Calculated properties

At the HSE level, B4PAsSb2 (Amm2) shows a theoretical electronic band gap of 1.29 eV.

At the r²SCAN level, KLaCdO<sub>3</sub> (No. 11) shows a magnitude of the La quadrupole coupling constant of 68.7 MHz, a frequency of the uppermost La NQR line of 14.7 MHz, a V<sub>zz</sub>(Cd) of 5.30 ×10²¹ V/m² and a η<sub>Q</sub>(Cd) of 0.25.